{"formula": "GaCdSbTe", "sg": "R3m", "xc": "r²SCAN", "slope of the CB edge energy vs. temperature at room temperature in a fixed cell [meV/K]": -0.05, "zero-point renormalization of the conduction band minimum at fixed lattice parameters [meV]": -6, "fixed-lattice ΔE_CBM(300 K) [meV]": -17}
{"formula": "MgKBr2Cl", "sg": "P2_1/m", "xc": "r²SCAN", "slope of the CB edge energy vs. temperature at room temperature in a fixed cell [meV/K]": -0.50, "zero-point renormalization of the conduction band minimum at fixed lattice parameters [meV]": -103, "fixed-lattice ΔE_CBM(300 K) [meV]": -214}
{"formula": "CuAu-ordered InGaP2", "sg": "P-4m2", "xc": "r²SCAN", "slope of the CB edge energy vs. temperature at room temperature in a fixed cell [meV/K]": -0.17, "zero-point renormalization of the conduction band minimum at fixed lattice parameters [meV]": -25, "fixed-lattice ΔE_CBM(300 K) [meV]": -61}
{"formula": "Hf3CeO8", "sg": "P1", "xc": "r²SCAN", "slope of the CB edge energy vs. temperature at room temperature in a fixed cell [meV/K]": 0.00, "zero-point renormalization of the conduction band minimum at fixed lattice parameters [meV]": -542, "fixed-lattice ΔE_CBM(300 K) [meV]": -550}
{"formula": "cubic barium stannate", "xc": "r²SCAN", "slope of the CB edge energy vs. temperature at room temperature in a fixed cell [meV/K]": 0.12, "zero-point renormalization of the conduction band minimum at fixed lattice parameters [meV]": -50, "fixed-lattice ΔE_CBM(300 K) [meV]": -20}